DFT results

When rhombohedral RbScS2 (R-3m, rhombohedral) is calculated with DFT-r2SCAN, the principal component of the electric field gradient at the rubidium site is -9.13 ×10²¹ V/m², the Rb quadrupolar asymmetry parameter η_Q is 0.00, the absolute value of the nuclear quadrupole coupling constant of rubidium is 29.5 MHz, the highest Rb NQR frequency is 14.7 MHz, the principal component of the electric field gradient at the scandium site is 0.68 ×10²¹ V/m² and the Sc quadrupolar asymmetry parameter η_Q is 0.00. We ran r2SCAN+U+rVV10 on FeMoCl6 (P-31c) and found that its principal component of the electric field gradient at the iron site is 0.20 ×10²¹ V/m², its Fe quadrupolar asymmetry parameter η_Q is 0.00, its principal component of the electric field gradient at the molybdenum site is 0.65 ×10²¹ V/m², its Mo quadrupolar asymmetry parameter η_Q is 0.00, its absolute value of the nuclear quadrupole coupling constant of molybdenum is 0.346 MHz and its highest Mo NQR frequency is 0.104 MHz. We ran r2SCAN+U on RbAgPuBr6 (P-31c) and found that its principal component of the electric field gradient at the rubidium site is -1.90 ×10²¹ V/m², its Rb quadrupolar asymmetry parameter η_Q is 0.17, its absolute value of the nuclear quadrupole coupling constant of rubidium is 6.13 MHz, its highest Rb NQR frequency is 3.08 MHz, its principal component of the electric field gradient at the silver site is 0.93 ×10²¹ V/m² and its Ag quadrupolar asymmetry parameter η_Q is 0.57. When triclinic TlAsH2Cl8 (P-1, triclinic) is calculated with r2SCAN+rVV10, the principal component of the electric field gradient at the thallium site is -13.7 ×10²¹ V/m², the Tl quadrupolar asymmetry parameter η_Q is 0.58, the principal component of the electric field gradient at the arsenic site is 4.80 ×10²¹ V/m², the As quadrupolar asymmetry parameter η_Q is 0.42, the absolute value of the nuclear quadrupole coupling constant of arsenic is 36.1 MHz and the highest As NQR frequency is 18.6 MHz. When Sc6PdSi2 (P-62m) is calculated with DFT-r2SCAN, the principal component of the electric field gradient at the palladium site is 12.4 ×10²¹ V/m², the Pd quadrupolar asymmetry parameter η_Q is 0.00, the absolute value of the nuclear quadrupole coupling constant of palladium is 198 MHz, the highest Pd NQR frequency is 59.4 MHz, the principal component of the electric field gradient at the silicon site is 1.55 ×10²¹ V/m² and the Si quadrupolar asymmetry parameter η_Q is 0.00. When tetragonal potassium tetraperoxochromate(V) (I-42m, tetragonal) is calculated with DFT-r2SCAN, the principal component of the electric field gradient at the chromium site is -1.41 ×10²¹ V/m², the Cr quadrupolar asymmetry parameter η_Q is 0.00, the absolute value of the nuclear quadrupole coupling constant of chromium is 5.11 MHz and the highest Cr NQR frequency is 2.55 MHz. When orthorhombic CoGa2 (Fddd, orthorhombic) is calculated with DFT-r2SCAN, the principal component of the electric field gradient at the cobalt site is -4.64 ×10²¹ V/m², the Co quadrupolar asymmetry parameter η_Q is 0.55, the absolute value of the nuclear quadrupole coupling constant of cobalt is 47.1 MHz and the highest Co NQR frequency is 9.77 MHz. When monoclinic SrAu2Bi3 (C2/m, monoclinic) is calculated with r2SCAN+rVV10, the principal component of the electric field gradient at the strontium site is 4.22 ×10²¹ V/m², the Sr quadrupolar asymmetry parameter η_Q is 0.50, the absolute value of the nuclear quadrupole coupling constant of strontium is 31.1 MHz and the highest Sr NQR frequency is 5.07 MHz.